r2SCAN meta-GGA gives ordered YIn0.5Ga0.5 (space group P4/mmm) a bulk resistivity times mean free path along the axis where the product is largest of 31.3 ×10⁻¹⁶ Ω m².

r2SCAN meta-GGA predicts that Al2 Pd5 Zn1 (space group Pbam) has a bulk resistivity times mean free path along the axis where the product is largest of 25.4 ×10⁻¹⁶ Ω m².

r2SCAN meta-GGA gives B6 Nb5 (space group Cmmm) a bulk resistivity times mean free path along the axis where the product is largest of 14.5 ×10⁻¹⁶ Ω m².

r2SCAN meta-GGA gives Fe1 S2 Ti6 (space group P-62m) a bulk resistivity times mean free path along the axis where the product is largest of 35.1 ×10⁻¹⁶ Ω m² and a transport spin polarisation of 15 %.

r2SCAN meta-GGA predicts that Au1 Pd1 V1 (space group I4mm) has a bulk resistivity times mean free path along the axis where the product is largest of 24.9 ×10⁻¹⁶ Ω m².

r2SCAN+rVV10 predicts that Au1 S1 Te2 Y4 (space group P2/m) has a bulk resistivity times mean free path along the axis where the product is largest of 47.5 ×10⁻¹⁶ Ω m².

r2SCAN meta-GGA gives Ca3 Pd4 Sr2 (space group P21/c) a bulk resistivity times mean free path along the axis where the product is largest of 37.1 ×10⁻¹⁶ Ω m².

r2SCAN meta-GGA predicts that Pa9O2N14 (space group P-3) has a bulk resistivity times mean free path along the axis where the product is largest of 54.3 ×10⁻¹⁶ Ω m².

r2SCAN meta-GGA predicts that Sc2Mn4Co3C3 (space group C2/c) has a bulk resistivity times mean free path along the axis where the product is largest of 165 ×10⁻¹⁶ Ω m².

r2SCAN meta-GGA gives Ag1 Ge1 Hf1 (space group I4/mmm) a bulk resistivity times mean free path along the axis where the product is largest of 29.1 ×10⁻¹⁶ Ω m².

r2SCAN meta-GGA gives La3Cu2In9 (space group Immm) a bulk resistivity times mean free path along the axis where the product is largest of 37.0 ×10⁻¹⁶ Ω m².

r2SCAN meta-GGA gives Au4 In1 Sb1 (space group P2/c) a bulk resistivity times mean free path along the axis where the product is largest of 18.3 ×10⁻¹⁶ Ω m².

r2SCAN meta-GGA gives As4 Ba3 Pd4 (space group C2/m) a bulk resistivity times mean free path along the axis where the product is largest of 42.7 ×10⁻¹⁶ Ω m².

r2SCAN meta-GGA gives Hf6RhGa2 (space group P-62m) a bulk resistivity times mean free path along the axis where the product is largest of 23.7 ×10⁻¹⁶ Ω m².

r2SCAN meta-GGA predicts that Hf9In2Ga (space group P4/mmm) has a bulk resistivity times mean free path along the axis where the product is largest of 17.8 ×10⁻¹⁶ Ω m².

r2SCAN meta-GGA gives Ir2 Rh1 Ta1 (space group P4/mmm) a bulk resistivity times mean free path along the axis where the product is largest of 13.2 ×10⁻¹⁶ Ω m².

r2SCAN meta-GGA predicts that Ga7 Ir1 Sr2 (space group P-4m2) has a bulk resistivity times mean free path along the axis where the product is largest of 25.4 ×10⁻¹⁶ Ω m².

r2SCAN meta-GGA gives Al3 Pt2 Sc2 Si1 (space group Cm) a bulk resistivity times mean free path along the axis where the product is largest of 48.4 ×10⁻¹⁶ Ω m².

r2SCAN meta-GGA gives Cu1 Ga5 Rh6 (space group Cmmm) a bulk resistivity times mean free path along the axis where the product is largest of 20.6 ×10⁻¹⁶ Ω m².

r2SCAN meta-GGA predicts that Ca1 Ir1 Pd1 Sn2 (space group P4/nmm) has a bulk resistivity times mean free path along the axis where the product is largest of 30.0 ×10⁻¹⁶ Ω m².

r2SCAN meta-GGA gives Au2Sn (space group I4/mmm) a bulk resistivity times mean free path along the axis where the product is largest of 14.4 ×10⁻¹⁶ Ω m².

r2SCAN meta-GGA predicts that Mo1 Pt1 Rh1 Ta1 (space group Pmmm) has a bulk resistivity times mean free path along the axis where the product is largest of 10.2 ×10⁻¹⁶ Ω m².

r2SCAN meta-GGA gives Al1 Pt1 Ta2 (space group Immm) a bulk resistivity times mean free path along the axis where the product is largest of 21.1 ×10⁻¹⁶ Ω m².

r2SCAN meta-GGA gives ordered YTa0.5Nb0.5Ge (space group P-4m2) a bulk resistivity times mean free path along the axis where the product is largest of 56.7 ×10⁻¹⁶ Ω m² and a transport spin polarisation of 30 %.

r2SCAN meta-GGA gives Sr3In3Sn8 (space group Immm) a bulk resistivity times mean free path along the axis where the product is largest of 29.3 ×10⁻¹⁶ Ω m².

r2SCAN meta-GGA predicts that B4 Ni2 Sc1 (space group Immm) has a bulk resistivity times mean free path along the axis where the product is largest of 13.7 ×10⁻¹⁶ Ω m² and a transport spin polarisation of 9 %.

r2SCAN meta-GGA predicts that B2 Co1 Fe5 Sc2 (space group P4/mbm) has a bulk resistivity times mean free path along the axis where the product is largest of 17.2 ×10⁻¹⁶ Ω m² and a transport spin polarisation of 49 %.

r2SCAN meta-GGA gives Fe1 Ir4 P3 Y2 (space group P-4m2) a bulk resistivity times mean free path along the axis where the product is largest of 276 ×10⁻¹⁶ Ω m².

r2SCAN meta-GGA predicts that Ga9 Pd3 Yb2 (space group C2/c) has a bulk resistivity times mean free path along the axis where the product is largest of 40.2 ×10⁻¹⁶ Ω m².

r2SCAN meta-GGA gives Ca3PdIn3Ge2 (space group P-62m) a bulk resistivity times mean free path along the axis where the product is largest of 34.2 ×10⁻¹⁶ Ω m².

r2SCAN+rVV10 predicts that Ca2 La4 N2 Sb3 (space group I4/mmm) has a bulk resistivity times mean free path along the axis where the product is largest of 711 ×10⁻¹⁶ Ω m².

r2SCAN meta-GGA predicts that Ba1 Mg1 Pt2 Si2 (space group P-3m1) has a bulk resistivity times mean free path along the axis where the product is largest of 192 ×10⁻¹⁶ Ω m².